We ran rev-vdW-DF2 on Sc2Al3AgSe8 in Imm2 and found that its conventional cell volume (Z = 2) is 662.9 Å³ and its volume per atom is 23.67 Å³.
When rhombohedral CuCoO$_3$ in R$\bar{3}$, No. 148 is calculated with DFT-r2SCAN, the conventional cell volume (hexagonal axes) is 268.2 Å³, the number of formula units Z is 6 and the volume per atom is 8.940 Å³.
When monoclinic CaIn$_6$Ga$_2$ in C2/m, No. 12 is calculated with DFT-r2SCAN, the conventional cell volume (18 atoms) is 446.6 Å³.
We ran DFT-PBEsol on L12 TaIr3 in Pm-3m and found that its conventional cell volume (Z = 1) is 58.66 Å³.
When TiCuGa in P-62m is calculated with r2SCAN+SOC, the conventional cell volume (Z = 3) is 129.6 Å³.
When orthorhombic VNiPt in Imm2, No. 44 is calculated with DFT-r2SCAN, the conventional cell volume (Z = 2) is 76.92 Å³.
When hexagonal GaBNAs in P$\bar{6}$m2, No. 187 is calculated with r2SCAN+rVV10, the conventional cell volume (Z = 1) is 64.38 Å³.
When AmSi2 in I41/amd is calculated with DFT-r2SCAN, the conventional cell volume (Z = 4) is 233.2 Å³ and the volume per atom is 19.43 Å³.
We ran DFT-r2SCAN on cubic NiSeS in P2$_1$3, No. 198 and found that its conventional cell volume is 201.7 Å³ and its number of formula units Z is 4.
When orthorhombic Ga$_2$SnGeS$_6$ in Fdd2, No. 43 is calculated with DFT-r2SCAN, the conventional cell volume is 3907 Å³ and the number of atoms in the cell is 160.
We ran DFT-r2SCAN on hexagonal Ba$_2$Pd$_{12}$Ge$_7$ in P$\bar{6}$, No. 174 and found that its conventional cell volume (Z = 1) is 369.6 Å³.
When cubic perovskite lanthanum indate is calculated with DFT-PBEsol, the conventional cell volume is 70.13 Å³, the number of atoms in the cell is 5 and the volume per atom is 14.03 Å³.